First-principles data

## Ti₂TlC (space group P6₃/mmc, no. 194)
r²SCAN results
magnetization M: 0.0 μ_B/atom

## RaCuBS₃ (space group C2/m, no. 12)
r²SCAN results
magnetization M: 0.0 μ_B/atom

## calcium hydroxide (Ca(OH)₂) (space group Pna2₁, no. 33)
r2SCAN+D3 results
magnetization M: 0.0 μ_B/atom

## BaCd₂As₂ (space group P-3m1, no. 164)
r2SCAN+rVV10 results
magnetization M: 0.0 μ_B/atom

## LuPt2Si2 (space group I4/mmm)
r²SCAN results
magnetization M: 0.0 μ_B/atom

## NaAlP₂S₆ (space group P-31c, no. 163)
r2SCAN+rVV10 results
magnetization M: 0.0 μ_B/atom

## CuHgSi3As5 (space group P1)
r²SCAN results
magnetization M: 0.0 μ_B/atom

## Rb5OI2Br (space group P4mm)
r2SCAN+rVV10 results
magnetization M: 0.0 μ_B/atom

## silver bismuth sulfide (AgBiS₂) (space group R-3m, no. 166)
r2SCAN+rVV10 results
magnetization M: 0.0 μ_B/atom

## ZnSc2Ga2O7 (space group R3m)
r²SCAN results
magnetization M: 0.0 μ_B/atom

## Ag2Se7S8 (space group C2)
PBE results
magnetization M: 0.0 μ_B/atom

## rhenium diboride (ReB₂) (space group P6/mmm, no. 191)
r²SCAN results
magnetization M: 0.0 μ_B/atom

## LiLaSnAs (space group P4/nmm, no. 129)
r²SCAN results
magnetization M: 0.0 μ_B/atom

## manganese fluorosilicate (MnSiF₆) (space group R-3, no. 148)
r2SCAN+rVV10 results
magnetization M: 0.0 μ_B/atom

## Pt₅InSi (space group P4/mmm, no. 123)
r²SCAN results
magnetization M: 0.0 μ_B/atom

## In₄AsTe₄I (space group Pmm2, no. 25)
PBE results
magnetization M: 0.0 μ_B/atom